Calculated properties

formula & space group & method & resistivity at 300 K [μΩ cm] & experimental value \\
\hline
hexagonal Ta₃NiS₆ & P6₃22, no. 182 & DFT (PBEsol) & 120 & resistivity = 240 μΩ cm (298 K, layered crystal) \\